| formula | symmetry | theory | R(450 nm) [%] | R(550 nm) [%] | R(633 nm) [%] | R(650 nm) [%] |
|---|---|---|---|---|---|---|
| Sr₂MgAu₄In₃ intermetallic | P-4m2 | r2SCAN | 64 | 67 | 71 | 72 |
| yttrium iridium boride (YIrB) | P-6m2 | r2SCAN | 40 | 44 | 39 | 40 |
| Ca2YPt | Amm2 | r2SCAN | 50 | 61 | 66 | 67 |
| Ba₂Pd₄Zn₃Sn intermetallic | P-4m2 | r2SCAN | 49 | 61 | 63 | 64 |
| NbW₁₄Mo intermetallic | Cmmm | r2SCAN | 52 | 56 | 57 | 57 |
| HfAu₄Zn₅ intermetallic | P4/mmm | r2SCAN | 57 | 63 | 70 | 71 |
| Y6RuGa2 | P-62m | r2SCAN | 44 | 43 | 47 | 47 |
| BaPd₂InSn intermetallic | P4/nmm | r2SCAN | 37 | 67 | 65 | 64 |